PET-OMat-S (machine-learned potential) gives W2FePt9 in P4/mmm a cell volume V of 184.7 Å³ and a number of atoms in the cell of 12.

HSE06 gives CGe2Pb5 in I-42m a cell volume V of 476.7 Å³ and a number of atoms in the cell of 16.

AM05 gives In3B3As4Sb2 in P3m1 a cell volume V (Z = 1) of 264.9 Å³.

PBEsol gives TiPtGa in P6_3/mmc a cell volume V (6 atoms) of 89.60 Å³ and a volume per atom of 14.93 Å³.

r2SCAN predicts that CsRu(SO4)2 in C2/m has a cell volume V (24 atoms) of 367.0 Å³ and a volume per atom of 15.29 Å³.

r2SCAN+U predicts that RbVCl3 in P6_3/mmc has a cell volume V of 261.9 Å³ and a number of formula units Z of 2.

PBE predicts that PtPdSi in P3m1 has a cell volume V of 93.34 Å³ and a number of atoms in the cell of 6.

LDA gives CsRbGe2Br6 in Pm a cell volume V of 321.0 Å³, a number of atoms in the cell of 10 and a volume per atom of 32.10 Å³.

PET-MAD-S 1.6 (machine-learned potential) predicts that Ga in Fm-3m has a cell volume V of 71.29 Å³ and a number of atoms in the cell of 4.

BEEF-vdW gives W3BC3 in Imm2 a cell volume V of 144.0 Å³, a number of formula units Z of 2 and a volume per atom of 10.28 Å³.

r2SCANh predicts that HfGeTe3 in Pnma has a cell volume V (20 atoms) of 669.8 Å³.

PBE+D3(BJ) gives rock-salt KCl in Fm-3m a cell volume V of 243.4 Å³, a number of formula units Z of 4 and a volume per atom of 30.43 Å³.

GFN1-xTB (tight binding) predicts that SiGe in Imm2 has a cell volume V of 194.3 Å³, a number of formula units Z of 4 and a volume per atom of 24.29 Å³.

r2SCAN+rVV10 predicts that BaLu2Te4 in Pnma has a cell volume V (Z = 4) of 949.2 Å³.

r2SCAN predicts that Ga5AlPN5 in P3m1 has a cell volume V of 149.5 Å³ and a number of formula units Z of 1.

r2SCAN gives HfMn6Ga2Sn4 in P6/mmm a cell volume V (13 atoms) of 231.4 Å³.

PBEsol gives orthorhombic CsPbBr3 in Pnma a cell volume V (Z = 4) of 779.4 Å³ and a volume per atom of 38.97 Å³.

r2SCAN predicts that FeSi3 in Imma has a cell volume V (64 atoms) of 850.6 Å³.

HSE06 gives Ti8AgPdZn2 in I4/mmm a cell volume V (Z = 2) of 391.3 Å³.

rVV10 predicts that Pb3Zn3Te4Se2 in P1 has a cell volume V of 404.5 Å³, a number of formula units Z of 1 and a volume per atom of 33.71 Å³.

r2SCAN+SOC gives Na2AgAuSe2 in P-6m2 a cell volume V (6 atoms) of 136.0 Å³.

PBEsol gives LiZrRhSn in F-43m a cell volume V of 261.8 Å³, a number of atoms in the cell of 16 and a volume per atom of 16.36 Å³.

r2SCAN predicts that VW2Al in Ama2 has a cell volume V of 236.2 Å³, a number of atoms in the cell of 16 and a volume per atom of 14.76 Å³.

r2SCAN+U gives CrF in Pnma a cell volume V (8 atoms) of 113.6 Å³.

r2SCAN+rVV10 gives Sn5Se6 in R-3m a cell volume V (hexagonal axes) of 879.3 Å³, a number of atoms in the cell of 33 and a volume per atom of 26.65 Å³.

r2SCAN+rVV10 gives Mg5Te4S in I-4 a cell volume V of 617.0 Å³ and a number of formula units Z of 2.

r2SCAN+rVV10 predicts that KPdI3 in Cmmm has a cell volume V of 863.4 Å³, a number of formula units Z of 4 and a volume per atom of 43.17 Å³.

LAK gives YAuO2 in R-3m a cell volume V (hexagonal axes, 12 atoms) of 205.2 Å³.

r2SCAN predicts that NaMgBr2Cl in Cmcm has a cell volume V of 483.2 Å³ and a number of formula units Z of 4.

PBEsol gives CdMgS2 in R3m a cell volume V (hexagonal axes) of 567.2 Å³, a number of formula units Z of 6 and a volume per atom of 23.63 Å³.

r2SCAN gives AcP in Fm-3m a cell volume V of 251.7 Å³ and a number of atoms in the cell of 8.

CHGNet 0.3.0 (machine-learned potential) gives Al2Cu in P-3m1 a cell volume V of 44.28 Å³, a number of atoms in the cell of 3 and a volume per atom of 14.76 Å³.